DFT results

crystal; space group; case; theory; binding energy (positive if they attract) (N_C(+1) + H_i(0) → N_C–H_i(+1)) [eV]; binding energy (positive if they attract) (N_C(0) + H_i(0) → N_C–H_i(0)) [eV]
carbon; Fd-3m, cubic; N(C)-H(i) pair; HSE; 1.32; 3.94